compound; symmetry; case; theory; remark; hole conductivity effective mass (HSE06 bands) [m_0]
CdI2-type silicon(IV) sulfide; -; -; a thermal average over PBEsol's bands (fitted to HSE06's, with spin-orbit coupling); -; 0.867
α-germanium monotelluride; R3m, rhombohedral; carriers: holes; a thermal average over PBEsol's bands (fitted to HSE06's, with spin-orbit coupling); not converged; 0.155